DFT results

When tetragonal Ca2HfTiO6 in I4/m, #87 is calculated with DFT (PBEsol), the unit cell volume is 237.8 Å³, the number of formula units Z is 2 and the volume per atom is 11.89 Å³.

When tetragonal SnGe3Si6 in I-4m2, #119 is calculated with PET-MAD-S 1.6 (machine-learned potential), the unit cell volume is 444.1 Å³ and the number of formula units Z is 2.

When trigonal AcZnPuO6 in P312, #149 is calculated with r²SCAN+U, the unit cell volume (9 atoms) is 135.9 Å³ and the volume per atom is 15.10 Å³.

When monoclinic SrMg3C8 in Cm, #8 is calculated with DFT (PBEsol), the unit cell volume (24 atoms) is 325.1 Å³.